Calculated properties

According to DFT-HSE06, Y2ZnSiN4 [I-42m] has a unit cell volume (16 atoms) of 225.1 Å³. At the DFT-r2SCAN level, Cs2Ba4CuZn4Ge5Si24 [I-4] shows a conventional cell volume of 1736 Å³ and a number of formula units Z of 2. At the PET-OMat-S (machine-learned potential) level, Pr2SnGe2 [P4/mbm] shows a conventional cell volume of 259.0 Å³ and a number of formula units Z of 2. At the r²SCAN+U level, V5Mn6Mg9O20 [I-4m2] shows a volume of the conventional unit cell of 803.2 Å³, a number of atoms in the cell of 80 and a volume per atom of 10.04 Å³.